Calculated properties

At the r2SCAN level, Mn2P (Pnma) shows a ΔE_f of -0.55 eV/atom.